Crystal; Space group; Functional; Result; measured
As4SeS4; #15; r2SCAN; "calculated density 3.39 g/cm³; energy relative to the most stable decomposition products 31 meV/atom; energy of cohesion 3.00 eV atom⁻¹"; -
VOs8; #139; r2SCAN; "calculated density 20.72 g/cm³; energy relative to the most stable decomposition products 141 meV/atom; energy of cohesion 7.67 eV atom⁻¹; density of states at the Fermi level 0.88 per eV per atom"; -
BaFe2OSe2; #59; r2SCAN; "calculated density 5.16 g/cm³; energy relative to the most stable decomposition products 25 meV/atom; energy of cohesion 4.61 eV atom⁻¹"; -
Ca2Cu(AsO4)2·2H2O; #14; r2SCAN; "calculated density 3.74 g/cm³; energy relative to the most stable decomposition products -3 meV/atom; energy of cohesion 4.46 eV atom⁻¹"; -
Sr2CaNbN3; #63; r2SCAN; "calculated density 4.34 g/cm³; energy relative to the most stable decomposition products 62 meV/atom; energy of cohesion 4.87 eV atom⁻¹"; -
ordered K0.5Na0.5Cl; #166; r²SCAN+rVV10; "calculated density 2.15 g/cm³; energy relative to the most stable decomposition products 18 meV/atom; energy of cohesion 3.37 eV atom⁻¹"; K0.5Na0.5Cl (alloy, Fm-3m): density 2.0538 g/cm³ (X-ray density from lattice constant)
titanium nitride iodide; #59; PBE; "calculated density 4.41 g/cm³; energy relative to the most stable decomposition products 21 meV/atom; energy of cohesion 5.12 eV atom⁻¹; density of states at the Fermi level 0.02 per eV per atom"; -
Be11Si2B6; #21; PBE; "calculated density 2.36 g/cm³; energy relative to the most stable decomposition products 44 meV/atom; energy of cohesion 4.61 eV atom⁻¹; density of states at the Fermi level 0.02 per eV per atom"; -
Li4ZrTiO6; C2/m; r2SCAN; "calculated density 3.92 g/cm³; energy relative to the most stable decomposition products 19 meV/atom; energy of cohesion 5.71 eV atom⁻¹"; -
Rh2VAl; #225; PBE; "calculated density 8.49 g/cm³; energy relative to the most stable decomposition products 95 meV/atom; energy of cohesion 5.71 eV atom⁻¹; density of states at the Fermi level 1.46 per eV per atom"; -
Mg3SiSe4I2; #62; r2SCAN; "calculated density 4.21 g/cm³; energy relative to the most stable decomposition products 37 meV/atom; energy of cohesion 3.33 eV atom⁻¹"; -
TbMg6; #166; PBE; "calculated density 2.98 g/cm³; energy relative to the most stable decomposition products 33 meV/atom; density of states at the Fermi level 0.67 per eV per atom"; -